Simulation summary

Formula & Space group & Theory & Result \\
\hline
ScMgCu4In2 & P4/mmm & r2SCAN meta-GGA & interband contribution to ε_2 at 3 eV 14; interband contribution to ε_2 at 5 eV 7.1 \\
VTa2Se2S4 & Cm, No. 8 & r²SCAN+rVV10 & V NQCC (absolute value) 4.58 MHz; highest NQR transition frequency for V 0.982 MHz; zz component of the Se electric-field-gradient tensor in its principal axis system -8.89 ×10²¹ V/m²; EFG asymmetry (Se) 0.94 \\